formula & space group & functional & G0W0 electron lifetime at 2 eV [fs] & electron inelastic mean free path λ at 2 eV in the G0W0 approximation [nm] & electron inelastic mean free path λ at 5 eV in the G0W0 approximation [nm] & hot-hole lifetime at 2 eV (G0W0) [fs] & inelastic scattering length of holes at 2 eV in the G0W0 approximation [nm] \\
\hline
Mo3Ir & Pm-3n & G₀W₀@r2SCAN & 6.6 & 2.53 & 1.1 & 7.9 & 2.4 \\
SnTe3 & P4/mmm & G₀W₀@r2SCAN & 6.6 & 8.3 & 2.6 & 10.0 & 8.9 \\